Simulation summary

SrCaGe (Pnma), temperature: 300, carriers: electrons, doping: 19 by r2SCAN meta-GGA → n-type power factor anisotropy at room temperature (AMSET, best-axis peak over worst-axis value at the same doping) 4.5, peak dimensionless figure of merit for electron carriers at room temperature with an assumed phonon thermal conductivity κph 0.25, deformation potential Ξ of the conduction band 2.8 eV, ε∞ used in AMSET 12.4, static dielectric constant used in AMSET 24.3, ħω_po 20 meV